Crystal	Symmetry	Theory	Result
CaCu6Al5	Fddd, #70	r²SCAN	Cu 3d orbital occupancy per atom 9.7; centre of gravity of the occupied Cu 3d states with respect to the Fermi energy -3.62 eV; Al 3p orbital occupancy per atom 2.7; centre of gravity of the occupied Al 3p states with respect to the Fermi energy -3.52 eV
Mg5CdS6	C2/m, #12	r²SCAN	K/μ 1.52; compressional wave velocity 6.79 km/s; speed of sound (transverse waves) 4.02 km/s; mean sound velocity vm 4.45 km/s; ΘD 505 K; minimum phonon thermal conductivity 1.2 W m-1 K-1